Calculated properties

Q: What does r²SCAN+rVV10 give for the scandium manganese phosphide ScMn3P3 [No. 162]?
A: The total spin moment per formula unit is 0.00 μB.

Q: What does GGA-PBEsol give for the cobalt chromium titanium selenide CoCr2TiSe6 [No. 146] (remark: another spin order may be lower)?
A: The total spin moment per formula unit is 4.95 μB.

Q: What does r²SCAN+D4 give for Ge2Te3 [C2/m]?
A: The total spin moment per formula unit is 0.00 μB.

Q: What does r²SCAN+rVV10 give for RbSn2BrF4 [No. 42]?
A: The total spin moment per formula unit is 0.00 μB.

Task: estimate the HSE06+D3 result for RbAl2SbTe2 [No. 115].
Answer: total spin moment per formula unit 0.00 μB

Task: estimate the GGA-PBEsol result for EuPtAlZn2 [Imm2] (remark: another spin order may be lower).
Answer: total spin moment per formula unit 6.86 μB

Q: What does GGA-PBE give for the La-Fe-Ni-In compound La2FeNiIn [No. 55]?
A: The total spin moment per formula unit is 0.00 μB.

Q: What does r²SCAN give for the lithium cadmium neptunium fluoride Li2CdNpF8 [No. 82]?
A: The total spin moment per formula unit is 3.0 μB.

Task: estimate the r²SCAN result for NaLi2InP2 [I-42d].
Answer: total spin moment per formula unit 0.00 μB

Task: estimate the r²SCAN+U+rVV10 result for Rb3LiCr2Br9 [P-3m1].
Answer: total spin moment per formula unit 7.00 μB

Task: estimate the HSE result for siderite (FeCO3) [No. 167] (remark: other calculations of this phase find no net moment).
Answer: total spin moment per formula unit 4.0 μB

Q: What does r²SCAN give for Sr3Cd2Zn4Ga6 [I4/mmm]?
A: The total spin moment per formula unit is 0.00 μB.